First-principles data

Measurements on Ca2Nb2O7 (phase not stated) find a band gap of 4.3 eV (powder).
Q: What does HSE06 give for monoclinic calcium pyroniobate?
A: The calculated band gap is 4.60 eV.

Q: What does HSE06 give for Tl2PbPuSe4 in P2/m, #10?
A: The calculated band gap is 0.07 eV.